Crystal; Space group; System; Theory; Volume [Å³/atom]
Al3La2Zn5; P-4m2; at 4.5 GPa; MACE-MPA-0 (machine-learned potential); 19
Pb4MgS5; R-3m; at 2 GPa; LDA; 22